Simulation summary

When SrI3 (space group P-1) is calculated with r²SCAN+rVV10, the formation energy per atom is -1.41 eV atom⁻¹.

We ran RPA@PBEsol on cubic TiAg₃ (space group Fm3̄m, cubic) (remark: doubtful: it includes the strain energy of another functional's geometry) and found that its formation energy per atom is 0.10 eV atom⁻¹.

We ran r²SCAN+rVV10 on monoclinic Tl₈I₄Br₃F (space group C2/m, monoclinic) and found that its formation energy per atom is -0.90 eV atom⁻¹.

When Zr2TiRu3 (space group P4/mmm) is calculated with r2SCAN, the formation energy per atom is -0.72 eV atom⁻¹.